Calculated properties

[r2SCAN meta-GGA] CrFeNi2 in P4/mmm: states at the Fermi level = 0.58 per eV per atom
[r2SCAN meta-GGA] La5N4Cl in C2/m, No. 12: distance of the first peak above the first inflection = 3.4 eV